With HSE06 hybrid DFT, we obtain for Al3GaN2P2 [Cmm2] a cell volume V of 239.0 Å³ and a number of formula units Z of 2. With GGA-PBEsol, we obtain for Sn2S2SeTe [P21/m] a cell volume V of 311.1 Å³, a number of atoms in the cell of 12 and a volume per atom of 25.93 Å³. With MACE-MPA-0 (machine-learned potential), we obtain for PtCo3SiGe3 [Pm, monoclinic] a cell volume V (Z = 1) of 109.8 Å³. With DFT-LDA, we obtain for InAlPAs [P3m1, trigonal] a cell volume V (4 atoms) of 93.92 Å³.